Within r²SCAN with HSE06 band edges, an As dopant on a S site (As_S) in Zn3P2S8 (P-4n2) (site 8i at 0.02 0.75 0.86) is found to have a transition level ε(+2/+1) measured from the VBM of 0.08 eV, a transition level ε(+2/+1) measured down from the CBM of 3.38 eV, a transition level ε(+1/0) measured from the VBM of 0.66 eV, a transition level ε(+1/0) measured down from the CBM of 2.79 eV, a transition level ε(0/-1) measured from the VBM of 1.45 eV and a transition level ε(0/-1) measured down from the CBM of 2.01 eV. Cu in an interstitial position (Cu_i) in amorphous AlN (mean over sites) was studied in r²SCAN (remark: the same calculation in HSE06 failed its lab check in oxides; a learned potential made the glass), where its transition level ε(+2/+1) measured from the VBM equals -0.02 eV, its transition level ε(+1/0) measured from the VBM equals 2.27 eV, its transition level ε(0/-1) measured from the VBM equals 2.16 eV and its transition level ε(+1/-1) measured from the VBM equals 2.22 eV. Within r²SCAN with HSE06 band edges, H in an interstitial position (H_i) in Rb2TbYO4 (P-3m1) (remark: 4f levels left out) is found to have a transition level ε(+1/-1) measured from the VBM of 3.57 eV and a transition level ε(+1/-1) measured down from the CBM of 1.74 eV. Within HSE06, a Cl dopant on an O site (Cl_O) in alpha-tellurium(IV) oxide (P4_12_12) is found to have a transition level ε(+1/-1) measured from the VBM of 3.10 eV and a transition level ε(+1/-1) measured down from the CBM of 1.06 eV. F on O's site in Bi3B5O12 (Pnma) (site 4c at 0.34 0.25 0.15) was studied in r²SCAN+rVV10 with HSE06 band edges, where its transition level ε(+1/0) measured from the VBM equals 3.50 eV and its transition level ε(+1/0) measured down from the CBM equals 1.20 eV. Within HSE06, an O dopant on a P site (O_P) in BeCdSi2P4 (I-4) is found to have a transition level ε(+1/-1) measured from the VBM of 1.20 eV and a transition level ε(+1/-1) measured down from the CBM of 0.85 eV. Within r²SCAN+rVV10 with HSE06 band edges, S vacancy in Sb2S3 (C2/m) (site 4i at 0.43 0 0.15) (remark: further charges may be stable) is found to have a transition level ε(+2/+1) measured from the VBM of 1.16 eV, a transition level ε(+2/+1) measured down from the CBM of 0.61 eV, a transition level ε(+1/0) measured from the VBM of 1.17 eV, a transition level ε(+1/0) measured down from the CBM of 0.60 eV, a transition level ε(0/-2) measured from the VBM of 1.23 eV and a transition level ε(0/-2) measured down from the CBM of 0.54 eV. Within r²SCAN with HSE06 band edges, Mg on Ga's site in GaAlN2 (I-42d) (remark: further charges may be stable) is found to have a transition level ε(0/-1) measured from the VBM of 0.83 eV and a transition level ε(0/-1) measured down from the CBM of 3.40 eV. Within HSE06, a Mo dopant on a vanadium site (Mo_V) in yttrium vanadate (YVO4) (Cmcm) (remark: further charges may be stable) is found to have a transition level ε(+1/0) measured from the VBM of 4.27 eV and a transition level ε(+1/0) measured down from the CBM of 0.61 eV. Within r²SCAN with HSE06 band edges, a Ta self-interstitial (Ta_i) in hexagonal perovskite Ba5Ta4O15 (remark: further charges may be stable) is found to have a transition level ε(+5/+3) measured from the VBM of 3.31 eV, a transition level ε(+5/+3) measured down from the CBM of 1.21 eV and a transition level ε(+3/+2) measured from the VBM of 4.32 eV. A C dopant on a N site (C_N) in Ga27As26N (P1) was studied in r²SCAN with HSE06 band edges, where its transition level ε(0/-1) measured from the VBM equals 0.02 eV and its transition level ε(0/-1) measured down from the CBM equals 1.04 eV. Br on O's site in WOBr4 (I4) was studied in r²SCAN+rVV10 with HSE06 band edges, where its transition level ε(+1/0) measured from the VBM equals 1.52 eV and its transition level ε(+1/0) measured down from the CBM equals 0.28 eV. Within r²SCAN, a defect pair of a Se dopant on a S site and a S vacancy (Se_S–V_S) in 2H-molybdenum(IV) sulfide (P6_3/mmc) (remark: Se_S–v_S(-1) has its parts in two layers) is found to have a transition level ε(0/-1) measured from the VBM of 0.63 eV. Y on Cd's site in CdInPSe (R3m) was studied in r²SCAN+rVV10 with HSE06 band edges, where its transition level ε(+1/0) measured from the VBM equals 1.35 eV and its transition level ε(+1/0) measured down from the CBM equals 0.01 eV. A N dopant on a S site (N_S) in AuGaS2 (Cc) (site 4a at 0.26 0.17 0.77) was studied in HSE06 (remark: further charges may be stable), where its transition level ε(0/-1) measured from the VBM equals 0.40 eV and its transition level ε(0/-1) measured down from the CBM equals 1.74 eV. An Al dopant on a Sn site (Al_Sn) in Ag2SnSe2S (Cmc2_1) was studied in r²SCAN+rVV10 with HSE06 band edges, where its transition level ε(0/-1) measured from the VBM equals 0.19 eV and its transition level ε(0/-1) measured down from the CBM equals 0.62 eV.